At the r2SCAN level, AuGa3Sc4 in Pmm2 shows a magnetisation of 0.025 T and a spin polarisation at Fermi level of 20 %.
According to r²SCAN+rVV10, Ca4CuRh2Zn in P-6m2 has a width of hyperbolic range of 0.00 eV and a mean interband ε2 from 800 to 2500 nm of 23.
At the r²SCAN with HSE06's shift level, amorphous Ta0.82Zn0.18Ox (remark: a learned potential made the glass) shows a computed Tauc gap of 4.70 eV and a refractive index at 633 nm of 2.093.
According to r²SCAN+rVV10, Pd(111) on KBr(001) (rock salt structure) (remark: this method failed a lab check: a work of adhesion's change between two substrates) has a work of separation of 0.64 J/m², a work of adhesion (at most twice the metal's surface energy) of 0.64 J/m² and a contact angle of 131 degrees.
According to r2SCAN, Al3BrGe3Na4O12 in P-43n has an electrons per atom (filled shells, O 2p) of 5.2, a band centre from the valence band top (filled shells, O 2p) of -1.85 eV, an electrons per atom (filled shells, Br 4p) of 5.7 and a band centre from the valence band top (filled shells, Br 4p) of -0.03 eV.
At the r2SCAN level, Ba2Pd6ZnAs in C2/m shows an elastic constant (C44) of 25.9 GPa, an elastic constant (C55) of 22.0 GPa, an elastic constant (C66) of 36.4 GPa, an elastic constant (C15) of -1.7 GPa, an elastic constant (C25) of -17.5 GPa and an elastic constant (C35) of -2.7 GPa.
At the RPA@PBEsol level, Al3CePt2 in P6/mmm (remark: doubtful: it includes the strain energy of another functional's geometry) shows an energy of formation of -1.02 eV/atom.
According to PBEsol, BaClN2Sr in P-1 has a density of states within about 0.4 eV of the Fermi level of 0.391 states/eV per atom, a shear modulus (Hill average) of 21.66 GPa, a Young's modulus (Hill average) of 56.12 GPa, a highest zone-centre vibration of the computed cell of 1302 cm⁻¹, an energy of mixing from Sr2N2Cl and Ba2N2Cl in the C2/c structure of 10.25 meV/atom and a Poisson's ratio (Hill average) of 0.295.
According to PET-OMat-S (machine-learned potential), AsBi3Ge2Hg2 in C2 has a lowest optical phonon at the zone centre (negative if imaginary) of 11.98 cm⁻¹.
According to r²SCAN+U, Ba3CeNi2O8 in P-3m1 has a volume of 16.5 Å³/atom.
At the r²SCAN+U+rVV10 level, Au2I4Mn in I-42m shows a volume of 34.6 Å³/atom.
According to DD-RSH-CAM, Ag_i in AgO4PZn in P21 has a transition level above valence band (+1/-1) of 5.01 eV and a transition level below conduction band (+1/-1) of 1.16 eV.
At the r²SCAN+U level, Ca2MgFe(CO3)4 in P-1 (at 300 K) shows a lattice thermal conductivity (a) of 4.4 W/(m K), a lattice thermal conductivity (b) of 3.8 W/(m K) and a lattice thermal conductivity (c) of 3.8 W/(m K).
At the r²SCAN with spin–orbit coupling level, holes in B2S4Sr in P21/c shows a Seebeck coefficient at 300 K (doping 1e+18 per cm³) of 638 μV/K, a Seebeck coefficient at 300 K (doping 1e+19 per cm³) of 441 μV/K, a Seebeck coefficient at 300 K (doping 1e+20 per cm³) of 252 μV/K and a Seebeck coefficient at 300 K (doping 1e+21 per cm³) of 75 μV/K.
At the HSE06 level, C2NY6 in C2/m shows a density of states within about 0.4 eV of the Fermi level of 0.494 states/eV per atom.
According to rVV10, Br2MoO2 in Cc has a lowest optical phonon at the zone centre (negative if imaginary) of 49.10 cm⁻¹.